Computed values

CaRh2IrC (P4/mmm); r2SCAN; modulus of elasticity in shear 87.2 GPa; elastic modulus 228 GPa; lateral contraction ratio ν 0.31; crystallographic density Dx 10.5 g/cm^3; bulk modulus B 196 GPa; elastic anisotropy index Aᵁ 0.37
YPt3As (I4mm, no. 107); r2SCAN; modulus of elasticity in shear 50.8 GPa; elastic modulus 138 GPa; lateral contraction ratio ν 0.36; crystallographic density Dx 13.6 g/cm^3; bulk modulus B 167 GPa; elastic anisotropy index Aᵁ 0.61
Zr2Ru5Si3 (Cmc21, no. 36); r2SCAN; modulus of elasticity in shear 80.8 GPa; lateral contraction ratio ν 0.34; crystallographic density Dx 8.65 g/cm^3; bulk modulus B 225 GPa; B/G 2.80
Mg3Se2S (Cc, no. 9); r2SCAN; modulus of elasticity in shear 19 GPa; elastic modulus 50 GPa